AuFeV (I4mm) | r2SCAN | energy above the ground-state hull: 88 meV per atom | crystal binding energy relative to isolated atoms: 4.31 eV/atom | electronic DOS g(EF): 0.50 per eV per atom | bare Sommerfeld coefficient: 3.57 mJ/(mol K²) | theoretical density: 11.52 g/cm3 | formation energy E_f calculated with spin–orbit coupling (SOC): -0.082 eV/atom
PtMoTi3 (Cmcm) | r2SCAN | energy above the ground-state hull: 19 meV per atom | crystal binding energy relative to isolated atoms: 5.64 eV/atom | electronic DOS g(EF): 0.62 per eV per atom | bare Sommerfeld coefficient: 7.25 mJ/(mol K²) | theoretical density: 9.26 g/cm3 | formation energy E_f calculated with spin–orbit coupling (SOC): -0.569 eV/atom